* HgN2I2 [#12]: r²SCAN+rVV10 N–N nearest-neighbor distance 1.09 Å, nearest-neighbour bond length d(Hg–I) 2.98 Å
* SiO2(001) [P4_32_12] on a cubic Cu3NbS4(100) substrate: r²SCAN+rVV10 W_sep 0.888 J m-2, minimum distance across the interface d_min 1.80 Å